First-principles data

With HSE06, we obtain for the (100) surface of PF5 [I4/m] (ending in half a plane of F over F, from the bulk band edges) a surface EA of 2.8 eV.

Calculations on the rhombohedral strontium titanium trioxide(10-11) surface [No. 148] (4.4 Å thick film) with PBEsol yield a surface EA of 1.4 eV. Experimentally, SrTiO3 (Pm-3m) has a surface electron affinity of 3.9 eV.

With r2SCAN, we obtain for the alpha'-distrontium silicate(010) surface [No. 62] (top layer O, then Sr2SiO2, from the bulk band edges) a surface EA of 0.3 eV.

Calculations on the (001) surface of CuAlGeS4 [I-4] (ending in 2 S over CuAl, from the bulk band edges) with HSE06 yield a surface EA of 3.7 eV.

Calculations on the (100) surface of Ba3AlO4F [Pnma] (ending in O (out of OF) over F (out of OF), 2 Ba, Al, 2 O, Ba, O, O, Ba, 2 O, Al, 2 Ba, OF, OF and 2 Ba, from the bulk band edges) with r2SCAN yield a surface EA of -0.1 eV.

Calculations on the monoclinic Cu2SiTe3(11-1) surface [No. 9] (top layer 2 Cu, then Te, from the bulk band edges) with r2SCAN+rVV10 yield a surface EA of 4.3 eV.

Calculations on the orthorhombic Y3GaS6(010) surface [No. 36] (top layer 2 S, then S, from the bulk band edges) with HSE06 yield a surface EA of 4.5 eV.

With HSE06, we obtain for the monoclinic Sr2SbSnP(010) surface [No. 11] (4.4 Å thick film) a surface EA of 3.1 eV.

With HSE06, we obtain for the monoclinic KNaZnSe2(001) surface [No. 15] (10.8 Å thick film) a surface EA of 2.3 eV.

Calculations on the tetragonal CdZnS2(110) surface [No. 122] (7.9 Å thick film) with r2SCAN yield a surface EA of 3.8 eV.

Calculations on the half-Heusler TiCoAs(110) surface (top layer TiCoAs, then TiCoAs, from the bulk band edges) with r2SCAN yield a surface EA of 3.0 eV.

Calculations on the (100) surface of RbSnCl3 [P21/m] (22.0 Å film) with r2SCAN+D3(BJ)-ATM yield a surface EA of 2.6 eV.

With HSE06, we obtain for the (01-12) surface of AuRhS2 [R-3m] (ending in S over AuRh, from the bulk band edges) a surface EA of 4.6 eV.

Calculations on the (101) surface of Ba2ZnSe3 [Pnma] (ending in Ba over 2 Se and Se, from the bulk band edges) with HSE06 yield a surface EA of 1.3 eV.

Calculations on the rhombohedral Zr2Ru3Sb2(01-12) surface [No. 160] (top layer a half-occupied layer of Ru, then 2 Sb, from the bulk band edges) with r2SCAN yield a surface EA of 3.7 eV.

With HSE06, we obtain for the rhombohedral Sr14Al8Ge3(10-11) surface [No. 148] (top layer SrAl (out of Sr3Al2), then Al, from the bulk band edges) a surface EA of 2.7 eV.

With r2SCAN, we obtain for the (101) surface of Sr3Al2P4 [C2/c] (ending in Al over P, from the bulk band edges) a surface EA of 2.2 eV.

With r2SCAN+rVV10, we obtain for the triclinic C12H12CdI2N6(001) surface [No. 2] (top layer H, then CN, from the bulk band edges) a surface EA of 3.8 eV.

With r2SCAN+U, we obtain for the triclinic AgMoF6(010) surface [No. 2] (top layer F, then 2 F, from the bulk band edges) a surface EA of 5.8 eV.

With TM, we obtain for a (010)-oriented slab of KLi2Sb (film thickness ~14 Å, plane indexed on the ordered lattice) an EA of 1.9 eV.

With HISS, we obtain for a sheet of CrTe2I [C2/m] (2 layers) a surface EA of 4.5 eV.

With HSE06, we obtain for the chalcopyrite copper thiogallate(101) surface [No. 122] (top layer S, then Ga, S and Ga, from the bulk band edges) a surface EA of 3.9 eV.

With HSE06, we obtain for the tetragonal Ba3Sc2O5F2(100) surface [No. 139] (top layer Ba3Sc2O5F2, then Ba3Sc2O5F2, from the bulk band edges) a surface EA of -0.6 eV.

With r2SCAN, we obtain for the (10-1) surface of Ba3B6O11F2 [P21] (ending in O over Ba, O and B, from the bulk band edges) a surface EA of -0.3 eV.

Calculations on the (10-2) surface of Na3AlS3 [P21/c] (ending in Na over Na and 2 S, from the bulk band edges) with r2SCAN yield a surface EA of 0.7 eV.

Calculations on the (010) surface of Ag2S3 [Fdd2] (12.3 Å film) with HISS yield a surface EA of 3.5 eV.

Calculations on the monoclinic bismuth scandium oxide(111) surface (top layer a half-occupied layer of O, then Bi, from the bulk band edges) with r2SCAN yield a surface EA of 2.3 eV.

With HSE12, we obtain for the orthorhombic InGa4As4Sb(010) surface [No. 44] (8.3 Å thick film) a surface EA of 3.6 eV.

Calculations on a (001)-oriented slab of calcium fluorotitanate (~8 Å thick, outermost F replaced by Cl) with HSE12s yield an EA of 4.4 eV.

Calculations on the (11-20) surface of Rb4BeP2 [R-3m] (8.6 Å film) with PBEsol yield a surface EA of 2.2 eV.

Calculations on a sheet of γ-H4NBr [P4/nmm] (2 layers) with r2SCAN+D3(BJ) yield a surface EA of 2.4 eV.

With HISS, we obtain for the (11-20) surface of NaYTl2Cl6 [R-3] (11.3 Å film) a surface EA of 2.8 eV.